DFT results

| Crystal | Space group | Functional | Result |
|---|---|---|---|
| orthorhombic BaVS3 | Cmc21 | DFT-PBEsol | unit cell volume 416.4 Å³; number of formula units Z 4 |
| orthorhombic CuBiSCl2 | Cmcm | PBE+D3(BJ) | unit cell volume 426.0 Å³; number of formula units Z 4 |
| cubic La6In2N | Fm-3m | DFT-PBEsol | unit cell volume (36 atoms) 1028 Å³ |
| tetragonal HfZrTi6Mn4 | I4/mmm | AM05 | unit cell volume 358.1 Å³; number of atoms in the cell 24 |
| monoclinic Ca2Ir2Ga | C2/c | DFT-r2SCAN | unit cell volume 416.0 Å³; number of formula units Z 4 |
| tetragonal Li2SrNb2O7 | I4/mmm | DFT (LDA) | unit cell volume (Z = 2) 272.4 Å³ |
| NdCo6Si5Sb | P-6m2 | DFT-PBE | unit cell volume (13 atoms) 174.3 Å³; volume per atom 13.41 Å³ |
| WZ InAs | - | DFT-PBEsol | unit cell volume (Z = 2) 113.0 Å³; volume per atom 28.25 Å³ |
| tetragonal Sn3PbSeS3 | P4/mmm | DFT-r2SCAN | unit cell volume (8 atoms) 206.3 Å³ |
| LiZnP | F-43m | DFT-PBEsol | unit cell volume 182.7 Å³; number of formula units Z 4 |
| rhombohedral WTi2Mo2C5 | R3m | PET-OMat-S (machine-learned potential) | unit cell volume (hexagonal axes, Z = 3) 310.3 Å³ |
| HfTa3Si2 | Cmmm | DFT-r2SCAN | unit cell volume (Z = 4) 396.2 Å³; volume per atom 16.51 Å³ |
| trigonal TiO2 | P3121 | PET-OMat-S (machine-learned potential) | unit cell volume (Z = 3) 182.1 Å³; volume per atom 20.23 Å³ |
| rhombohedral LaNiPd2Ga4 | R-3m | DFT-r2SCAN | unit cell volume (hexagonal axes, 24 atoms) 417.4 Å³ |
| rhombohedral YHf3N3 | R-3m | DFT-r2SCAN | unit cell volume (hexagonal axes, 42 atoms) 588.0 Å³ |
| orthorhombic La11Co4In9 | Cmmm | DFT-PBE | unit cell volume 1308 Å³; number of atoms in the cell 48; volume per atom 27.24 Å³ |